Computed values

PET-MAD-S 1.6 (machine-learned potential) gives InGaAl3P5 (R3m) an atomic volume of 21.5 Å³ per atom. DFT-r2SCAN gives TiNiB3 (Cmcm) a stiffness matrix element C11 of 440 GPa, a stiffness matrix element C12 of 124 GPa, a stiffness matrix element C13 of 123 GPa, a stiffness matrix element C22 of 625 GPa, a stiffness matrix element C23 of 109 GPa and a stiffness matrix element C33 of 587 GPa. DFT-HSE06 predicts that SiSn (I-4) (+0.8% biaxial strain in the (001) plane) has an ε_⊥ (normal to the (001) plane) of -0.649 %. DFT-r2SCAN gives Ba2Pt4Sn3As (P-4m2) a L* value of 80, a CIE a* of 0.00, a yellowness (b*) of 18 and a colour coordinate C* (CIELAB) of 18.